First-principles data

Formula & Symmetry & Method & Remark & Result \\
\hline
NaH3ZnO3 & P4_2bc & GGA-PBEsol & - & unit-cell volume 603.1 Å³; number of formula units Z 8 \\
Sr11Si4O19 & I-4m2 & r2SCAN meta-GGA & - & unit cell volume 1092 Å³; number of formula units Z 2; volume per atom 16.06 Å³ \\
Al2N & I4_1/amd & r2SCAN meta-GGA & - & cell volume (Z = 4) 168.1 Å³ \\
Zn3N2 & R-3c & TM & - & unit-cell volume (hexagonal axes) 337.3 Å³; number of atoms in the cell 30 \\
Ir3YB2 & P6/mmm & r2SCAN meta-GGA & - & cell volume V (6 atoms) 80.22 Å³ \\
LaTe & P6_3mc & GGA-PBEsol & doubtful: it relaxed to a cell whose proportions differ from the given one's by over 8% & cell volume (4 atoms) 163.8 Å³; volume per atom 40.95 Å³ \\
Bi3LiS5 & C2/m & r2SCAN meta-GGA & - & cell volume 879.5 Å³; number of atoms in the cell 36; volume per atom 24.43 Å³ \\
Al2In5P5Sb2 & R3m & PET-OMat-S (machine-learned potential) & - & cell volume (hexagonal axes) 1148 Å³; number of atoms in the cell 42; volume per atom 27.34 Å³ \\
Sc6Co16Si7 & Fm-3m & r2SCAN meta-GGA & - & conventional cell volume 1466 Å³; number of atoms in the cell 116; volume per atom 12.64 Å³ \\
CuAgIrAl & P3m1 & PET-MAD-S 1.6 (machine-learned potential) & - & cell volume 57.75 Å³; number of formula units Z 1; volume per atom 14.44 Å³ \\
YLa3S4 & Cmmm & r2SCAN meta-GGA & - & unit cell volume (Z = 2) 390.7 Å³; volume per atom 24.42 Å³ \\
Bi2Mg2Ca & P-3m1 & PET-OMat-S (machine-learned potential) & - & volume of the unit cell 154.3 Å³; number of formula units Z 1; volume per atom 30.86 Å³ \\
GaCuSTe & Pm & PET-OMat-S (machine-learned potential) & - & volume of the unit cell (Z = 2) 216.2 Å³ \\
Pb6Li5 & Immm & r2SCAN+rVV10 & - & unit cell volume (22 atoms) 503.8 Å³ \\
PtSrSi2 & R-3m & BEEF-vdW & - & unit-cell volume (hexagonal axes, 12 atoms) 252.2 Å³ \\
Al2Zr3Hf & P-3m1 & PET-OMAD-S (machine-learned potential) & - & unit-cell volume 118.7 Å³; number of formula units Z 1 \\